Computed values

| Crystal | Symmetry | Method | Result |
|---|---|---|---|
| Sc2Y4C3S3 | C2/c | DFT (r2SCAN) | elastic stiffness C44 72.2 GPa; elastic stiffness C55 72.8 GPa; elastic stiffness C66 80.0 GPa; elastic stiffness C15 -0.3 GPa; elastic stiffness C25 -0.2 GPa; elastic stiffness C35 0.4 GPa |
| barium magnesium vanadium fluoride BaMgVF7 | P21/c | r2SCAN+U | elastic stiffness C11 89.0 GPa; elastic stiffness C12 46.9 GPa; elastic stiffness C13 41.5 GPa; elastic stiffness C22 99.3 GPa; elastic stiffness C23 36.8 GPa; elastic stiffness C33 126 GPa |
| Sc-Ni-In compound Sc12Ni6In | Im-3 | DFT (r2SCAN) | elastic stiffness C11 133 GPa; elastic stiffness C12 54.9 GPa; elastic stiffness C44 35.6 GPa |
| Tm2(C2O4)3·6H2O | P-1 | r2SCAN+rVV10 | elastic stiffness C44 14.0 GPa; elastic stiffness C55 25.8 GPa; elastic stiffness C66 27.9 GPa; elastic stiffness C14 -4.3 GPa; elastic stiffness C15 -2.1 GPa; elastic stiffness C16 15.1 GPa |
| Sc2Mn5B4 | Fmmm | DFT (r2SCAN) | elastic stiffness C11 283 GPa; elastic stiffness C12 68.5 GPa; elastic stiffness C13 97.8 GPa; elastic stiffness C22 248 GPa; elastic stiffness C23 160 GPa; elastic stiffness C33 329 GPa |
| scandium titanium carbide Sc5TiC4 | C2/m | DFT (r2SCAN) | elastic stiffness C44 65.2 GPa; elastic stiffness C55 74.4 GPa; elastic stiffness C66 95.5 GPa; elastic stiffness C15 -1.7 GPa; elastic stiffness C25 -2.9 GPa; elastic stiffness C35 3.6 GPa |
| iron cobalt palladium phosphide FeCoPd2P2 | P-4m2 | DFT (r2SCAN) | elastic stiffness C11 275 GPa; elastic stiffness C12 142 GPa; elastic stiffness C13 135 GPa; elastic stiffness C33 371 GPa; elastic stiffness C44 38.4 GPa; elastic stiffness C66 111 GPa |
| alpha-vanadium(V) oxide | - | r2SCAN+rVV10 | elastic stiffness C44 42.5 GPa; elastic stiffness C55 35.4 GPa; elastic stiffness C66 45.3 GPa |